Simulation summary

We ran LDA on YMg2Si2 [P4/mmm] and found that its unit cell volume (Z = 1) is 95.75 Å³.